NbMoTi2O8 in C222
functional: MACE-MPA-0 (machine-learned potential)
lowest zone-centre optic mode frequency (negative when imaginary): -116.3 1/cm

MoCrN in P4/nmm
functional: r²SCAN
lowest zone-centre optic mode frequency (negative when imaginary): 124.0 1/cm

NiTiZr2 in P4/mmm
functional: EAM (force field)
lowest zone-centre optic mode frequency (negative when imaginary): 124.4 1/cm

AlNiRuTa in F-43m
functional: HISS
lowest zone-centre optic mode frequency (negative when imaginary): 149.2 1/cm

Be2AgGaSe4 in I-42m
functional: HSE06
lowest zone-centre optic mode frequency (negative when imaginary): 68.56 1/cm

PdPtZnZr in Imm2, constrained to the ZrPtNiZn lattice
functional: PBEsol
lowest zone-centre optic mode frequency (negative when imaginary): 111.3 1/cm

Cl6GeRbV in P312
functional: r²SCAN
lowest zone-centre optic mode frequency (negative when imaginary): 44.84 1/cm

CrHf2N3 in Immm, (001) biaxial strain, ε = +1.5%
functional: MACE-MPA-0 (machine-learned potential)
lowest zone-centre optic mode frequency (negative when imaginary): 99.01 1/cm

Nb5Pb3 in Cmmm
functional: HISS
lowest zone-centre optic mode frequency (negative when imaginary): 81.38 1/cm

Al2BIn2Sb5 in Imm2
functional: PET-OMat-S (machine-learned potential)
lowest zone-centre optic mode frequency (negative when imaginary): 41.69 1/cm

HfIrNiPt in Pmmm
functional: HSE06
lowest zone-centre optic mode frequency (negative when imaginary): 121.3 1/cm

CdCu2S2Se2Si in Fmm2
functional: PBEsol
lowest zone-centre optic mode frequency (negative when imaginary): 49.34 1/cm